Calculated properties

We ran r2SCAN+U+rVV10 on TlFeBr₃ [#62] and found that its ⟨V_Bader⟩(Tl) is 29.3 Å^3, its ⟨V_Bader⟩(Fe) is 12.1 Å^3 and its ⟨V_Bader⟩(Br) is 32.1 Å^3.

When Rh₃In₃Sn [#166] is calculated with DFT (r2SCAN), the V/N is 18.5 Å³ per atom.

We ran r2SCAN with HSE06 band edges on a substitutional C impurity at the P site in ordered BeGeAs₀.₅P₁.₅ [#5] (Wyckoff position 2b at (0, 0.78, 0.5)) and found that its (0/−) acceptor level above the valence band is 0.04 eV and its (0/−) acceptor level below the conduction band is 1.45 eV.

We ran a learned potential on non-crystalline germanium-tellurium (17 at.% Ge and 83 at.% Te) and found that its ρ is 5.447 g/cm3, its number of atoms per unit volume is 27.740 atoms/nm³ and its mean number of nearest neighbours per atom is 2.558.

We ran DFT (r2SCAN) on ScCrRh4In2 [P4/mmm] and found that its V/N is 15.8 Å³ per atom.

We ran DFT (r2SCAN) on Li₂Ba₃Cd₂As₄ [#164] and found that its Eg (r2SCAN, no SOC) is 0.68 eV.

When YNiIn [#189] is calculated with r2SCAN+rVV10, the mass density is 7.35 g/cm3, the formation energy with respect to competing phases is 1 meV atom⁻¹, the E_coh is 4.52 eV atom⁻¹ and the DOS at EF is 0.89 per eV per atom.

When YbOs₂ [#194] is calculated with DFT (r2SCAN), the Yb 5d contribution to N(EF) in states per eV per Yb atom is 0.28, the Yb 4f contribution to N(EF) in states per eV per Yb atom is 2.00 and the Os 5d contribution to N(EF) in states per eV per Os atom is 0.95.

We ran hybrid DFT (HSE06) on a substitutional W impurity at the Ta site in orthorhombic calcium bismuth tantalate and found that its (+/0) donor level above the valence band is 3.16 eV, its (+/0) donor level below the conduction band is 1.09 eV and its (0/−) acceptor level above the valence band is 4.05 eV.

We ran WC on ordered Sn₀.₅Ge₀.₂Si₀.₃ [#44] (-1.6% (100) biaxial strain) and found that its calculated Eg is 0.00 eV.

We ran r2SCAN+rVV10 on BaBiBSe₄ [#11] and found that its electron DOS effective mass is 1.3 m₀, its electron effective density of states (Nc) at 300 K is 3.9e+19 cm^-3, its spacing of the two lowest CBs is 0.17 eV, its effective mass of holes is 0.79 m₀, its density of states effective mass of holes is 1.0 m₀ and its VB effective density of states at 300 K is 2.6e+19 cm^-3.

We ran rVV10 on CoTeBr [Pmmn] and found that its lowest Γ-point phonon frequency excluding acoustic modes (imaginary reported as negative) is 63.06 cm^-1.

We ran DFT (r2SCAN) on Sc₃CoAu₂ [#123] and found that its bulk elastic modulus is 110 GPa.

When GaTa₂V₂Se₈ [#44] is calculated with DFT (r2SCAN), the b-axis hole effective mass is 3.5 m₀, the effective mass of holes in the a direction is 5.1 m₀ and the mh* along c is 15 m₀.

We ran hybrid DFT (HSE06) on Sn(PF₆)F [#1] and found that its calculated Eg is 6.24 eV.

We ran r2SCAN+rVV10 on non-crystalline Zr₁₈.₈Hf₁₈.₁O₄₁.₆N₂₁.₅ (remark: a learned potential made the glass) and found that its ρ is 7.810 g/cm3, its modulus of elasticity is 161.804 GPa, its average cation coordination is 6.167, its average bond length is 2.143 Å and its formation energy is -2.980 eV atom⁻¹.